formula & symmetry & method & result \\
\hline
Cs$_{2}$SnP$_{2}$Se$_{6}$ & P2$_{1}$/c, no. 14 & BEEF-vdW & unit cell volume 1612 Å³; number of atoms in the cell 44 \\
Gd2CoAl4Ge2 & I4/mmm & r2SCAN & unit cell volume 333.8 Å³; number of atoms in the cell 18 \\
α-aluminium oxide & - & PBE0 & unit cell volume (hexagonal axes) 253.8 Å³; number of formula units Z 6 \\
ZrPdP & P-62m & vdW-DF2 & cell volume (Z = 3) 158.3 Å³ \\